Calculated properties

## BaTaSbO₆ (space group P-31c)
r2SCAN results
bandgap (r2SCAN, SOC not included): 3.55 eV

## AgSc₅Te₈ (space group F-43m)
r2SCAN results
bandgap (r2SCAN, SOC not included): 0.99 eV

## BaSrHfZrO₆ (space group P2₁)
r2SCAN results
bandgap (r2SCAN, SOC not included): 4.20 eV

## Fr₂NaScI₆ (space group Fm-3m)
r2SCAN results
bandgap (r2SCAN, SOC not included): 2.57 eV